Simulation summary

Task: estimate the r2SCAN+U result for Sr3NiInO6 (C2/c).
Answer: mean Bader atomic volume of strontium 15.9 Å³, mean Bader atomic volume of nickel 7.6 Å³, mean Bader atomic volume of indium 13.0 Å³ and mean Bader atomic volume of oxygen 13.5 Å³

Task: estimate the r2SCAN result for La2AgN (Cmcm).
Answer: mean Bader atomic volume of lanthanum 23.5 Å³, mean Bader atomic volume of silver 28.6 Å³ and mean Bader atomic volume of nitrogen 15.6 Å³

Q: What does r2SCAN give for PtCu5 (C2/m)?
A: The mean Bader atomic volume of platinum is 17.7 Å³ and the mean Bader atomic volume of copper is 11.1 Å³.

Q: What does r2SCAN+rVV10 give for SrPrCuSe3 (Pnma)?
A: The mean Bader atomic volume of strontium is 19.4 Å³, the mean Bader atomic volume of praseodymium is 20.0 Å³, the mean Bader atomic volume of copper is 15.0 Å³ and the mean Bader atomic volume of selenium is 33.1 Å³.

Task: estimate the r2SCAN result for Cs₂LaGdO₄ (P3̄m1).
Answer: mean Bader atomic volume of cesium 30.4 Å³, mean Bader atomic volume of lanthanum 19.0 Å³, mean Bader atomic volume of gadolinium 15.8 Å³ and mean Bader atomic volume of oxygen 16.4 Å³

Task: estimate the r2SCAN result for Cr₄PuSe₈ (R3̄m).
Answer: mean Bader atomic volume of chromium 10.6 Å³, mean Bader atomic volume of plutonium 20.6 Å³ and mean Bader atomic volume of selenium 29.7 Å³

Q: What does r2SCAN give for BaPd3Si2 (P6/mmm)?
A: The mean Bader atomic volume of barium is 24.3 Å³, the mean Bader atomic volume of palladium is 20.0 Å³ and the mean Bader atomic volume of silicon is 14.2 Å³.

Task: estimate the r2SCAN result for SrFeOSe (Pnma).
Answer: mean Bader atomic volume of strontium 18.5 Å³, mean Bader atomic volume of iron 13.7 Å³, mean Bader atomic volume of oxygen 15.4 Å³ and mean Bader atomic volume of selenium 35.8 Å³

Q: What does r2SCAN give for VSi2 (I4/mmm)?
A: The mean Bader atomic volume of vanadium is 9.6 Å³ and the mean Bader atomic volume of silicon is 14.0 Å³.

Task: estimate the r2SCAN result for V3AlB4 (Pmmm).
Answer: mean Bader atomic volume of vanadium 9.3 Å³, mean Bader atomic volume of aluminum 9.9 Å³ and mean Bader atomic volume of boron 9.0 Å³

Q: What does r2SCAN+rVV10 give for K₂NaHgCl₅ (Cmc2₁)?
A: The mean Bader atomic volume of potassium is 21.1 Å³, the mean Bader atomic volume of sodium is 9.5 Å³, the mean Bader atomic volume of mercury is 20.5 Å³ and the mean Bader atomic volume of chlorine is 33.5 Å³.

Q: What does r2SCAN give for CaAgAu (Pnma)?
A: The mean Bader atomic volume of calcium is 14.1 Å³, the mean Bader atomic volume of silver is 23.1 Å³ and the mean Bader atomic volume of gold is 29.9 Å³.